nickel tin selenide Ni₆SnSe₂ (space group I4mm) / r2SCAN meta-GGA / total magnetic moment per formula unit: 0.16 μB
Ge₃Te₄ (space group R3̄m) / HSEsol / magnetic moment: 0.00 μB per formula unit
cesium titanium molybdenum oxide Cs₂TiMo₃O₁₂ (space group P321) / r2SCAN meta-GGA / total spin moment: 0.00 μB/formula unit
Li-Pd compound Li₅Pd₂ (space group P4/mbm) / r2SCAN+rVV10 / magnetic moment per formula unit: 0.00 μB
potassium iron chloride KFeCl₃ (space group C2/m) / M06-SX (remark: other calculations of this phase find no net moment) / magnetic moment: 4.0 μB per formula unit
strontium palladium silicide SrPd₃Si₅ (space group R3m) / r2SCAN meta-GGA / magnetic moment per formula unit: 0.00 μB
CoW(PO₄)₂ (space group P2₁/m) / r2SCAN+U / total magnetic moment: 0.00 μB per formula unit
NaW₃C₂N₂ (space group P3̄m1) / r2SCAN meta-GGA (remark: the magnetic order is undecided) / total magnetic moment per formula unit: 0.00 μB
rhombohedral K₂Sn₂O₃ / r2SCAN meta-GGA / net magnetic moment: 0.00 μB/formula unit
Ti-Mn-Cu-Sn compound TiMn₄Cu₂Sn (space group Amm2) / r2SCAN+rVV10 / net moment: 12.84 μB/formula unit
C14 TaMn₂ / r2SCAN0 (remark: in its own antiferromagnetic order) / total spin moment: 0.00 μB/formula unit
RbH2SBr (space group Pmma) / r2SCAN+rVV10 / total magnetic moment: 0.00 μB per formula unit
Y-Fe-Ni compound YFeNi₄ (space group F4̄3m) / GGA-PBEsol (remark: another spin order may be lower) / magnetic moment: 4.48 μB/formula unit
Mn2SiO3(OH)2·H2O (space group Pca21) / r2SCAN+U+rVV10 / magnetic moment: 0.00 μB per formula unit
cesium vanadium iodide CsV₂I₆ (space group P3̄1m) / r2SCAN meta-GGA (remark: the magnetic order is undecided) / net moment: 5.00 μB per formula unit
gadolinium boride Gd₂B (space group R3̄m) / HSE06 hybrid DFT (remark: another spin order may be lower) / total magnetic moment: 16.16 μB/formula unit
CeTeCl (space group P4/nmm) / OFR2 (remark: other calculations of this phase find no net moment) / net moment per formula unit: 1.00 μB
α-sodium ferrite / r2SCAN+U+rVV10 / total magnetic moment: 0.00 μB per formula unit
Pd-Pt-Cd-In compound PdPt₂CdIn₂ (space group Cmmm) / r2SCAN+rVV10 / net moment: 0.00 μB/formula unit
Sc₂Mn₂SiGe (space group Pmn2₁) / HISS (remark: not the ground state) / total spin moment: 7.74 μB/formula unit
Mn-Fe-Pt-Ni compound Mn₂FePtNi₈ (space group Cm) / r2SCAN meta-GGA (remark: another spin order may be lower) / magnetic moment per formula unit: 16.35 μB
rubidium samarium telluride RbSmTe₂ (space group R3̄m) / r2SCAN+rVV10 (remark: 4f moments left out) / magnetic moment: 0.00 μB/formula unit
platinum copper boride Pt₂CuB (space group Cmcm) / r2SCAN meta-GGA / net magnetic moment: 0.00 μB/formula unit
Na7Co2O6 (space group C2/c) / BLYP (remark: in its own antiferromagnetic order) / net magnetic moment: 0.00 μB per formula unit
Sr-Au-In compound Sr₂AuIn₃ (space group Cm) / r2SCAN meta-GGA / total spin moment: 0.00 μB/formula unit
MnFe4Ni (space group Amm2) / DFT-LDA (remark: another spin order may be lower) / total magnetic moment per formula unit: 10.99 μB
BaCo2F6 (space group P-31m) / MS-B86bl / total magnetic moment: 6.00 μB per formula unit
Ho-Co-Ni compound HoCoNi (space group Imma) / r2SCAN meta-GGA (remark: 4f moments left out) / net moment per formula unit: 0.00 μB
rubidium lead bromide Rb₂PbBr₆ (space group Fm3̄m) / r2SCAN+rVV10 / total magnetic moment per formula unit: 0.00 μB
CsScAl4CTe2Se4 (space group I-4m2) / r2SCAN meta-GGA / net moment: 0.00 μB per formula unit
K₂LaBrF₄ (space group P4/mmm) / GGA-PBEsol / total magnetic moment: 0.00 μB/formula unit
Hg₂Cd₂TeS₃ (space group Cmm2) / r2SCAN+rVV10 / net magnetic moment per formula unit: 0.00 μB